Computed values

PBEsol run on CuFeCl3Br (P1) finished: net magnetic moment = 0.00 μB per atom
HSE06+SOC run on In0.375Ga0.625As/GaAs0.3125Sb0.6875 on InP(001) finished: electron barrier from the first layer into the second = 0.562 eV, hole barrier from the first layer into the second = -0.512 eV, calculated first layer's gap = 0.602 eV, calculated second layer's gap = 0.652 eV
r2SCAN+rVV10 run on Ir(111)/Si2CN4(100) interface finished: shortest distance across = 2.03 Å, interface dipole = 0.121 eV
HSE06 run on tetragonal WRu3Ga2 (P4/mmm, tetragonal) finished: density of states within about 0.4 eV of the Fermi level = 0.368 states/eV per atom, highest zone-centre vibration of the computed cell = 258.6 cm⁻¹
r2SCAN+rVV10 run on Sb2Te2Se(0001)/Nb2O5(100) interface finished: work of separation = 0.29 J/m², shortest distance across = 3.15 Å, interface dipole = -0.22 eV
LDA run on CaLaSbTe (R3m) finished: formation energy = -1.42 eV per atom
r²SCAN run on orthorhombic Ca2Pt6GeAs (Pmmn, orthorhombic) finished: resistivity times mean free path along worst axis = 22.3 ×10⁻¹⁶ Ω m²
PET-OMAD-S+D3(BJ) (machine-learned potential) run on MgHg2Zn5Se8 (P3m1) finished: formation energy = -0.53 eV per atom